| formula | symmetry | case | functional | result | experimental value |
|---|---|---|---|---|---|
| Th$_2$(CN$_2$)N$_2$ | Cmce | - | r2SCAN | magnetic moment per atom 0.0 μB/atom | - |
| LaLiSiS₄ | Ama2 | - | HSEsol | enthalpy of formation -1.6 eV per atom | - |
| AgTe$_2$ | P2$_1$/c | - | r2SCAN+rVV10 | calculated bandgap energy 0.0 eV | - |
| SrLaO$_2$Br | Cmcm | - | r2SCAN+D3 | mass density 5.03 g/cc; energy above the convex hull of competing phases 24 meV atom⁻¹ | - |
| Li$_2$Fe$_3$SbO$_8$ | Cm | - | HSE06 | maximum atomic magnetic moment μ$_{max}$ 3.92 Bohr magnetons; net magnetization 0.39 T; energetic preference for ferromagnetism over the lowest-lying alternative ordering -90 meV per magnetic atom | - |
| γ-TiAl | P4/mmm | - | LDA | average DOS within approximately ±0.4 eV of the Fermi level 0.883 states/eV per atom | - |
| YScTeSe | R3m | - | isotropic Eliashberg theory in PBEsol | isotropic Eliashberg T$_c$ 0.1 K | - |
| LaNi4Si | Cmmm | - | PBE | magnetic moment per atom 0.0 μB/atom | - |
| Rb2LiSeBr | P4/nmm | temperature: 300 | Boltzmann equation in PET-MAD, on a structure that the potential relaxed and DFT didn't | mean lattice thermal conductivity κ$_L$ at 300 K (BTE, machine learning potential) 1.10 W m-1 K-1; lattice thermal conductivity (LTC) along the highest-LTC direction, MLFF-based BTE, 300 K 1.50 W m-1 K-1; smallest eigenvalue of κ$_{lat}$ (ML potential, phonon BTE, T = 300 K) 0.29 W m-1 K-1; lattice thermal conductivity anisotropy ratio κ$_{max}$/κ$_{min}$ at 300 K (BTE, machine-learned potential) 5.17; direction-averaged LTC in the isotopically pure limit at 300 K (MLP-based phonon BTE) 1.10 W m-1 K-1; mean frequency-normalised phonon linewidth at 300 K from MLIP-based Boltzmann transport 5.7 % | - |
| BaMg$_5$ | P6/mmm | - | r2SCAN | spectral width of the hyperbolic region 0.00 eV; CIELAB chroma C*$_{ab}$ 2; color coordinate L* 89; a* (redness/greenness) 0.00; CIE b* 1; minimum plasma frequency over polarization directions 4.13 eV | - |
| Li$_2$CdGeO$_4$ | Pmn2$_1$ | - | PBE | enthalpy of formation -1.8 eV per atom | - |
| LiHS | Ama2 | - | r2SCAN+rVV10 | mass density 1.44 g/cc; energy above the convex hull of competing phases -27 meV atom⁻¹; cohesive energy (E$_{coh}$) 3.21 eV per atom | LiHS (P42/mmc): density = 1.38 g/cm³ |